- Sr2YF7 [P-1]: r2SCAN meta-GGA unit cell volume (40 atoms) 575.2 Å³
- YTlSe2 [P63/mmc]: GGA-PBEsol conventional cell volume 222.1 Å³, number of atoms in the cell 8, volume per atom 27.77 Å³
- C14 TaFe2: HSEsol unit cell volume 164.4 Å³, number of formula units Z 4
- AgCoSe2 [C2/m]: r²SCAN+rVV10 conventional cell volume 157.9 Å³, number of formula units Z 2